Computed values

r2SCAN+rVV10 gives Se2 Ta1 in R-3m a DOS at the Fermi level (SOC included) of 0.56 per eV per atom. r2SCAN gives Cu32 Ga15 P1 Sc16 in Im-3m a bulk modulus B of 119 GPa. r2SCAN predicts that Ba2 Fe1 O6 Ta1 in P4/mmm (-0.8% isotropic strain within the (001) plane) (remark: not the ground state) has a unit cell dimension a of 3.992 Å, a unit-cell parameter c of 8.389 Å, a mass per unit volume of 7.545 g cm⁻³, a mean nearest-neighbor separation of 2.141 Å, a distance from iron to the closest atom in its first coordination shell of 1.996 Å and a distance from iron to the furthest atom in its first coordination sphere of 2.223 Å. PBEsol predicts that Cu3 Mg2 Sb1 in P-3m1 has an average volume per atom of 15.9 A^3/atom. r2SCAN+rVV10 gives GeSiSe3 in P-31m an avg. Bader charge (Ge) of 0.81 e, an avg. Bader charge (Si) of 1.66 e and an avg. Bader charge (Se) of -0.82 e. HSE06 predicts that Ga2 Ge1 Se1 in I-42d (pressure: 2 GPa) has a lowest ω_opt(Γ) (< 0 if imaginary) of 66.88 cm^-1. r2SCAN predicts that CaIr2Zn4 in I4/mmm has a free-carrier plasma frequency of 4.55 eV, a Fermi velocity vF (rms) of 4.99 ×10⁵ m/s, a figure of merit ρ0λ of 12.9 ×10⁻¹⁶ Ω m², a minimum unscreened plasma frequency of 4.07 eV, a largest principal plasma frequency of 4.77 eV and a ρλ product along the best axis of 12.4 ×10⁻¹⁶ Ω m². r2SCAN predicts that Mg3 N6 Ta1 Ti2 in C2/m has an average Bader volume of Mg of 4.6 Å³, an average Bader volume of Ti of 7.5 Å³, an average Bader volume of Ta of 9.7 Å³ and an average Bader volume of N of 13.6 Å³. r2SCAN gives Cr4 Ni1 V5 in P4/mmm a 400–700 nm absorption cross section per volume of a sphere in water in the small-particle limit of 7.4 μm²/μm³ and a 700–1350 nm absorption cross section per volume of a sphere in water in the small-particle limit of 5.3 μm²/μm³. r2SCAN+rVV10 shifted to the HSE06 gap gives C₄H₁₄Br₄N₂Pb in P-1 a direct optical absorption onset E_onset at 1 μm⁻¹ of 3.30 eV, a calculated absorption onset energy minus bandgap of 0.05 eV, a direct optical absorption onset E_onset at 10 μm⁻¹ of 3.96 eV, an absorption coefficient at 589 nm from direct transitions of 0.00 per μm and an ideal solar cell efficiency for a 0.5 μm thick absorber with direct absorption only of 2.3 %. r2SCAN+rVV10 gives Hf1 Mo1 Se1 Te3 in P-6m2 a mass per unit volume of 7.615 g cm⁻³, a mean nearest-neighbor separation of 2.756 Å, a unit cell dimension a of 3.659 Å, a unit-cell parameter c of 27.69 Å and an avg. NN distance at the Hf site (6 neighbors) of 2.766 Å. HSE06 gives Be1 Cd6 S7 in R3 an average volume per atom of 23.5 A^3/atom. r2SCAN+rVV10 gives Be4 Hf10 Hg1 Si8 Ta2 Te4 in C2/m an elongation of the Wulff shape of 1.03, a flatness of the equilibrium crystal habit of 8.08, a Wulff area fraction of the main facet family of 81 % and an area-weighted mean surface energy from the Wulff construction of 0.44 J/m2. r2SCAN predicts that Cu3 Fe1 Pt12 in P4/mmm has a net magnetic moment μ of 0.30 Bohr magnetons per atom. r2SCAN+rVV10 predicts that Bi3InS6 in P21/m has an average volume per atom of 24.5 A^3/atom. r2SCAN gives glassy Fe₈₅Co₅B₁₀ (remark: a learned potential made the glass; this method failed its lab check) a phonon contribution to the thermal conductivity at 300 K of 0.97 W/m-K. r2SCAN gives C2 In1 Sb1 Ti4 in P-6m2 a Fermi-level DOS projected onto Ti 3d orbitals (per eV per Ti atom) of 0.56, a Fermi-level DOS projected onto In 5s orbitals (per eV per In atom) of 0.021, a Fermi-level DOS projected onto In 5p orbitals (per eV per In atom) of 0.090, a Fermi-level DOS projected onto C 2p orbitals (per eV per C atom) of 0.039, a Fermi-level DOS projected onto Sb 5s orbitals (per eV per Sb atom) of 0.016 and a Fermi-level DOS projected onto Sb 5p orbitals (per eV per Sb atom) of 0.38. r2SCAN+rVV10 gives rhombohedral LaAlO₃(0001) covered by hexagonal Pd₂Si(11-21) a shortest film–substrate distance of 1.71 Å and an interface dipole potential of 2.26 eV. r2SCAN+SOC gives Ge1 Li1 Sb1 Te3 in P3m1 a spin splitting of the valence band of 99 meV, an energy separation of the spin-split conduction bands of 0.00 meV and a spin-splitting strength α in the conduction band of 0.09 eV Å. PBEsol gives Ba2SnGe in Amm2 (+0.75% biaxial strain in the (001) plane) a lowest ω_opt(Γ) (< 0 if imaginary) of 63.78 cm^-1. r2SCAN gives YLu7C3N in Cm a heat of formation of -0.73 eV per atom. r2SCAN predicts that NaLiPd2F6 in R3 has a closest Li–F contact distance of 2.00 Å, a closest Pd–F contact distance of 2.15 Å and a closest Na–F contact distance of 2.19 Å. r2SCAN+rVV10 with HSE06 band edges predicts that Znᵢ in zincblende ZnTe (growth conditions most conducive to defect formation) has a defect formation enthalpy with the Fermi energy at midgap of 2.33 eV. HISS predicts that Mo6 Ta2 Ti1 Zr1 in Amm2 has a mean density of states in a window of roughly ±0.4 eV centred on EF of 0.665 states/eV per atom.